Calculated properties

When Cu2ZrTe2Se (space group C2/m) is calculated with HSE06 with spin-orbit coupling where it matters, at 300 K, the density-of-states mass of the electrons in HSE06 is 1.21 mₑ.

We ran HSE06 with spin-orbit coupling where it matters, at 300 K on Zn4In2O7 (space group P6_3/mmc) and found that its density-of-states mass of the electrons in HSE06 is 0.27 mₑ.

When Ag2ZnSiO4 (space group I-4) is calculated with hybrid DFT (HSE06), the density-of-states mass of the electrons in HSE06 is 0.36 mₑ, the complexity factor of the electrons in HSE06 is 1, the electron mass in HSE06, in the lightest direction is 0.36 mₑ, the electron mass in HSE06, in the heaviest direction is 0.39 mₑ, the assured complexity factor of the electrons in HSE06 is 1 and the assured density-of-states mass of the electrons in HSE06 is 0.36 mₑ.